- TiVSi4 [P6422], temperature: 1600: PET-MAD, by classical dynamics at 300 K linear thermal expansion at 300 K in dynamics under a universal potential 13.1 10⁻⁶/K